{"compound": "ZrRh3(100) on top of BaZrO3(100)", "method": "r²SCAN+rVV10", "shortest interfacial contact distance [Å]": 2.20, "interface dipole [eV]": 2.12}
{"compound": "cubic NbCoPb", "space_group": "F-43m", "method": "LDA", "remark": "without LO-TO splitting", "highest-frequency Γ mode without LO–TO splitting [cm⁻¹]": 244}
{"compound": "tetragonal Zr2AgAl2", "space_group": "P4/mbm", "method": "r2SCAN", "partial DOS of Zr 4d states at EF per eV and Zr atom": 0.55, "partial DOS of Ag 4d states at EF per eV and Ag atom": 0.056, "partial DOS of Al 3p states at EF per eV and Al atom": 0.19}
{"compound": "orthorhombic CeSi5", "space_group": "Immm", "method": "r2SCAN", "CIELAB lightness L*": 83, "a*": 1, "CIELAB b*": 4, "C* (CIELAB color)": 4}